[r2SCAN meta-GGA] CH6MnN10 [#14]: T_N = 190 K, mean-field ordering temperature = 266 K, paramagnetic Curie–Weiss temperature = -272 K, energy span of the magnon dispersion = 28 meV, largest spin-wave velocity = 17 km s⁻¹, min. magnon speed = 12 km s⁻¹
[r²SCAN+U shifted to the HSE06 gap] BaF6Ni [#166]: long-wavelength index of refraction = 1.72, high-frequency relative permittivity = 2.95, real part of the complex refractive index at 589 nm = 1.76, long-wavelength Δn = 0.016, birefringence Δn at 589 nm = 0.020, Abbe number = 22
[r²SCAN and HSE06] Ga5La3NbO14 [#5]: high-frequency relative permittivity = 3.82, index of refraction = 1.95, n_max − n_min = 0.064, optical reflectivity at photon energies below E_g = 0.104, optical polarizability = 35.3 Å³ per formula unit, highest infrared-active longitudinal optical mode frequency = 746 cm^-1
[r2SCAN meta-GGA] GeNa2O4Zn [#7]: dimensionless Fröhlich coupling strength for electrons = 1.70, polaron binding energy for electrons = 110 meV, electron polaron effective mass = 0.52 m_e, average longitudinal optical (LO) phonon energy = 63 meV
[r²SCAN+rVV10] ordered Sn0.5Ge0.5Te [#166], (10-11) facet, top layer a half-occupied layer of Sn, then Te, from the bulk band edges: CBM depth below vacuum = 4.00 eV
[r2SCAN meta-GGA] AlGa2Ge2PdSc3 [#38]: volume per atom = 17.4 Å³ per atom
[r2SCAN meta-GGA] AlNTi2 [#194]: volumetric mass density = 4.34 g/cm3, energy relative to competing phases = -41 meV/atom, cohesive energy = 5.73 eV/atom, density of states at the Fermi level = 0.46 per eV per atom [experimental value: density = 4.25 g/cm³ (211 MAX phase)]
[r²SCAN+rVV10] LaSr3Te4 [#65]: Fermi-level density of states g(E_F) in the presence of SOC = 0.31 per eV per atom
[r2SCAN meta-GGA] Ag4AuSb [#6]: 5p-projected electron count per Sb site in the occupied bands = 3.7, mean energy of the filled antimony 5p states measured from the Fermi level = -3.68 eV
[r²SCAN+rVV10] C25H24AgN8O3P [#1]: 2p-projected electron count per O site in the occupied bands = 4.5, centroid of the occupied O 2p PDOS (E_VBM = 0) = -3.05 eV, 2p-projected electron count per N site in the occupied bands = 3.2, centroid of the occupied N 2p PDOS (E_VBM = 0) = -4.97 eV, 1s-projected electron count per H site in the occupied bands = 0.7, centroid of the occupied H 1s PDOS (E_VBM = 0) = -6.04 eV
[HSE06 hybrid DFT] ordered Cs0.5Rb0.5HI2 [#97]: min. optical phonon freq. at Γ (imag. as negative) = 21.73 cm^-1
[r2SCAN meta-GGA] ScSi2Ti [#38]: ρλ product along the least favorable axis = 31.2 ×10⁻¹⁶ Ω m²
[r2SCAN meta-GGA] ordered CdS0.5Se0.25Te0.25 [#160], +0.75% [1-100] uniaxial strain: strain energy per atom = 0.233 meV/atom, stress along the uniaxial loading direction (positive for tension) = 0.347 GPa
[r²SCAN+rVV10] amorphous 42.2In2O3-32.6ZnO-19.3SnO2-5.9Ga2O3 (mol%) (remark: a learned potential made the glass): average Ga Born effective charge Z* = 3.00 e, average In Born effective charge Z* = 3.25 e, average O Born effective charge Z* = -2.11 e, average Sn Born effective charge Z* = 3.95 e, average Zn Born effective charge Z* = 2.16 e
[r2SCAN meta-GGA] Sr3Pd3Ag [Cmcm]: avg. Bader charge (Sr) = 1.30 e, avg. Bader charge (Pd) = -1.13 e, avg. Bader charge (Ag) = -0.52 e
[DFT-LDA] AlHPRb [#186], tin substituting for phosphorus (SnP), substituted fraction x = 1/18 (remark: doubtful): computed widest band gap in the vicinity of the Fermi level = 1.074 eV